Computed values

formula & symmetry & method & result \\
\hline
AgPd5InSb & I4mm & PET-OMAD-S (machine-learned potential) & cell volume V (16 atoms) 259.9 Å³ \\
Hf15ReO32 & Cm & r2SCAN & cell volume V 954.2 Å³; number of atoms in the cell 96; volume per atom 9.940 Å³ \\
Au6PNbS8 & P-4m2 & HSE06 & conventional cell volume (16 atoms) 459.7 Å³ \\
Th2Si & I4/mcm & PBEsol & cell volume 312.0 Å³; number of formula units Z 4 \\
zinc-blende GaAs & F-43m & PBEsol & conventional cell volume 181.4 Å³; number of formula units Z 4 \\
NiAg2In4 & R-3m & SevenNet-0 (machine-learned potential) & volume of the unit cell (hexagonal axes) 467.3 Å³; number of atoms in the cell 21 \\
SrNbO2 & R-3m & HSE06 & volume of the unit cell (hexagonal axes, 12 atoms) 154.2 Å³ \\
vacancy-ordered double perovskite Rb2TiCl6 & Fm-3m & MACE-MPA-0 (machine-learned potential) & unit-cell volume (36 atoms) 1087 Å³ \\
WBO4 & I41/amd & r2SCAN & cell volume (Z = 4) 212.4 Å³; volume per atom 8.850 Å³ \\
Ti2V3Fe & R-3m & TM & cell volume V (hexagonal axes) 252.2 Å³; number of atoms in the cell 18 \\
ordered In0.5Al0.5P0.25As0.75 & Cm & Hartree-Fock & cell volume (16 atoms) 411.4 Å³ \\
La4IrPtSe2 & P2/m & r2SCAN+rVV10 & unit cell volume 222.6 Å³; number of formula units Z 1; volume per atom 27.82 Å³ \\
CsKRb2Mg4Sb4 & I4mm & r2SCAN & cell volume V 825.7 Å³; number of atoms in the cell 24; volume per atom 34.40 Å³ \\
KMo3Se3 & P63/m & r2SCAN+rVV10 & unit cell volume 317.0 Å³; number of atoms in the cell 14 \\
SnSeN2S & I-4m2 & PET-MAD-S 1.6 (machine-learned potential) & unit cell volume 155.1 Å³; number of atoms in the cell 10; volume per atom 15.51 Å³ \\
PbCd4S3Te2 & I4/mmm & PBEsol & cell volume (20 atoms) 480.4 Å³; volume per atom 24.02 Å³ \\
rhombohedral Bi & - & PBEsol & cell volume V (hexagonal axes, 6 atoms) 206.6 Å³ \\
Sb2Te3 & R-3m & LDA & cell volume V (hexagonal axes) 470.5 Å³; number of atoms in the cell 15 \\
C16H12N2O & P-1 & r2SCAN+rVV10 & volume of the unit cell (Z = 2) 591.5 Å³; volume per atom 9.540 Å³ \\
WNbSSe3 & P3m1 & rev-vdW-DF2 & cell volume 123.4 Å³; number of formula units Z 1; volume per atom 20.57 Å³ \\
SnO2 & P42/nmc & MACE-MPA-0 (machine-learned potential) & unit cell volume 70.60 Å³; number of atoms in the cell 6; volume per atom 11.77 Å³ \\
CuAu-I-type IrMn & - & SevenNet-l3i5 (machine-learned potential) & volume of the conventional unit cell 25.96 Å³; number of atoms in the cell 2 \\
NaRhTe2 & P-3m1 & r2SCAN & unit cell volume 100.4 Å³; number of atoms in the cell 4 \\
InGa3Sb3As & R3m & vdW-DF2 & unit cell volume (hexagonal axes, 24 atoms) 788.7 Å³; volume per atom 32.86 Å³ \\